First-principles data

We ran G0W0 with the Bethe-Salpeter equation (from r²SCAN) on BeMg₂Si₃N₆ (space group P1, #1) and found that its lowest G₀W₀-BSE excitation energy at Q = 0 is 6.57 eV and its calculated exciton binding energy Eb accounted for in the optical band gap is 0.34 eV.

We ran r2SCAN on SrRh (space group Cmcm) and found that its CIE 1976 lightness is 74, its CIELAB a* (+ red, − green) is 1, its color parameter b* is -1 and its chroma (C*ab) is 2.

When zinc selenate (ZnSeO₄) (space group Pnma, #62) is calculated with r2SCAN, the calculated smallest direct gap is 3.08 eV.

When La2Ir4SnSb3 (space group P-4m2) is calculated with r2SCAN, the ρλ along the worst axis is 25.6 ×10⁻¹⁶ Ω m².

When ordered Rb₀.₅K₀.₅FeP (space group P4mm, #99) is calculated with r²SCAN+rVV10, the distance between the nearest iron and phosphorus atoms is 2.31 Å, the distance between the nearest potassium and phosphorus atoms is 3.26 Å and the distance between the nearest rubidium and phosphorus atoms is 3.37 Å.

We ran LDA on a nitrogen atom occupying a phosphorus lattice site in B₄PAs₂Sb (space group Pmm2, #25) (1-in-8 replacement) (remark: doubtful: it includes the strain energy of another functional's geometry) and found that its ΔE_sub is 1.67 eV.

When RaCmF5 (space group C2/c) is calculated with r²SCAN shifted to the HSE06 gap, the zero-frequency electronic refractive index is 1.58, the ε_inf is 2.50, the refractive index at 589 nm is 1.59, the static electronic birefringence is 0.013, the birefringence (λ = 589 nm) is 0.013 and the Abbe value is 95.

We ran r²SCAN+rVV10 on ZnLiNa₂Br₅ (space group Cmc2₁, #36) and found that its mh* (∥ a) is 0.73 m_e and its hole effective mass along the b axis is 29 m_e.

When a lithium atom occupying a zinc lattice site in Zn₂SrAs₂ (space group P3̄m1, #164) (at the chemical potential limit most favorable to the defect) is calculated with r²SCAN with HSE06 band edges, the formation energy for EF in the middle of the band gap is -0.47 eV.

We ran HSE06 on Sc2SiO5 (space group P-1) and found that its calculated smallest direct gap is 5.93 eV, its crystallographic density Dx is 3.54 g/cm³ and its decomposition energy ΔEd (compound minus competing phases) is 30 meV atom⁻¹. Experimentally, Sc2SiO5 (C2/c) has a density of 3.49 g/cm³.

When C₄H₇I₂NS₂ (space group Cc, #9) (+2.4% [010] uniaxial strain) is calculated with PBEsol, the calculated minimum vertical band gap is 2.271 eV.

When K3SrF7 (space group Cm) is calculated with r2SCAN, the atomic volume is 19.6 Å³ per atom.

When Zr₂Hf₄Mg₃ (space group P1̄, #2) (under an applied pressure of 3 GPa) is calculated with r2SCAN, the min. optical phonon freq. at Γ (imag. as negative) is 82.05 cm^-1.

We ran r2SCAN on TmLiSiO₄ (space group Pnma, #62) and found that its gravimetric heat capacity at constant volume (298 K) is 0.461 kJ/(kg K).

We ran r2SCAN on Pt₂YBaP₂ (space group P3̄m1, #164) and found that its phosphorus electric field gradient (Vzz) is -5.03 ×10²¹ V/m² and its P-site field-gradient asymmetry parameter is 0.00.

When zirconium orthogermanate (ZrGeO₄) (space group I4₁/a, #88) is calculated with B3LYP, the calculated smallest direct gap is 6.10 eV.